Calculated properties

## Pd5S2 (C2/c)
r²SCAN results
formation energy: -0.24 eV atom⁻¹

## tetragonal Be₄CdTe₅ (I4̄m2)
AM05 results
remark: doubtful: it includes the strain energy of another functional's geometry
formation energy: -0.30 eV atom⁻¹

## CrV2O4 (I41/amd)
r²SCAN results
formation energy: -2.37 eV atom⁻¹

## hexagonal ZnZr₆Sb₂ (P6̄2m)
vdW-DF2 results
formation energy: -0.37 eV atom⁻¹

## monoclinic CoVB₈ (P2₁/c)
r²SCAN results
formation energy: -0.18 eV atom⁻¹

## orthorhombic Cu₅AuAg₂ (Immm)
MACE-MPA-0 (machine-learned potential) results
formation energy: 0.05 eV atom⁻¹

## hexagonal Ga₂InAs₃ (P6₃mc)
r²SCAN results
formation energy: -0.40 eV atom⁻¹

## tetragonal Cu₂BaF₈ (I4̄)
r²SCAN results
formation energy: -2.33 eV atom⁻¹